First-principles data

## (111)-oriented SrFe2O4 surface (space group P21/c, #14)
DFT-r2SCAN results
surface energy per unit area: 1.06 J/m²

## (012)-oriented ordered Mg0.5Zn0.5Cl2 surface (space group P21/c, #14)
DFT-r2SCAN results
surface energy per unit area: 0.14 J/m²

## (02-21)-oriented NaAlGe3O8 surface (space group R-3m, #166)
DFT-r2SCAN results
remark: may be polar
surface energy per unit area: 1.08 J/m²

## AgTeI (space group C2/m), (010) surface, 8.4 Å film
DFT (LDA) results
remark: doubtful: it includes the strain energy of another functional's geometry
surface energy per unit area: 0.50 J/m²

## (015)-oriented Mo3Mn3B8 surface (space group Pmm2, #25)
DFT-r2SCAN results
surface energy per unit area: 2.23 J/m²

## MgY2Cu2 (space group P4/mbm), (100) surface, 3.8 Å film
DFT-HSE06 results
remark: doubtful: it includes the strain energy of another functional's geometry
surface energy per unit area: 1.21 J/m²

## (110)-oriented In2SiO5 surface (space group C2/c, #15)
DFT-r2SCAN results
surface energy per unit area: 1.18 J/m²

## (110)-oriented La2YCu3O6 surface (space group C2/m, #12), film 7.2 angstroms in thickness
DFT-r2SCAN results
remark: doubtful: it includes the strain energy of another functional's geometry
surface energy per unit area: 0.78 J/m²

## Y2MnCo3 (space group R-3m), (01-15) surface
DFT-r2SCAN results
surface energy per unit area: 1.43 J/m²

## (010)-oriented CaAg2 surface (space group Imma, #74)
DFT-r2SCAN results
surface energy per unit area: 0.84 J/m²

## (10-11)-oriented Co2ZnSn4 surface (space group R-3m, #166), film 7.2 angstroms in thickness
BLYP results
remark: doubtful: it includes the strain energy of another functional's geometry
surface energy per unit area: 0.48 J/m²

## (110)-oriented Sr3Ge2 surface (space group P4/mbm, #127)
DFT-r2SCAN results
surface energy per unit area: 0.60 J/m²

## (001)-oriented Mg4HfTi5O16 surface (space group Cm, #8)
DFT-r2SCAN results
remark: may be polar
surface energy per unit area: 1.12 J/m²

## (10-11)-oriented Hf3Ta3Bi2 surface (space group R32, #155)
DFT-r2SCAN results
surface energy per unit area: 1.43 J/m²

## (310)-oriented Li8Au surface (space group I4/mmm, #139)
DFT-r2SCAN results
surface energy per unit area: 0.50 J/m²

## Na5GaGe2 (space group P21/m), (10-1) surface
DFT-r2SCAN results
surface energy per unit area: 0.35 J/m²

## (31-2)-oriented Ga(NO2)(NO3)4 surface (space group C2, #5)
r²SCAN+rVV10 results
remark: may be polar
surface energy per unit area: 0.23 J/m²

## Ca2Te7O16 (space group C2), (20-1) surface
DFT-r2SCAN results
surface energy per unit area: 0.35 J/m²

## (010)-oriented K2VCl3F surface (space group Immm, #71), film 12.2 angstroms in thickness
LDA+U results
remark: not the ground state; doubtful: it includes the strain energy of another functional's geometry
surface energy per unit area: 0.43 J/m²

## (110)-oriented TiVAl2 surface (space group P4/mmm, #123), film 3.8 angstroms in thickness
DFT-PBEsol results
surface energy per unit area: 1.88 J/m²

## (100)-oriented YMnNiGe2 surface (space group I-4m2, #119), film 8.0 angstroms in thickness
DFT-HSE06 results
remark: doubtful: it includes the strain energy of another functional's geometry
surface energy per unit area: 1.58 J/m²

## AgCu2Al (space group Pmmn), (100) surface, 6.4 Å film
PET-OMat-S (machine-learned potential) results
surface energy per unit area: 1.14 J/m²

## In11S16 (space group P-4m2), (110) surface
DFT-r2SCAN results
surface energy per unit area: 0.26 J/m²

## (11-22)-oriented BaGaIO6 surface (space group P312, #149)
DFT-r2SCAN results
surface energy per unit area: 0.91 J/m²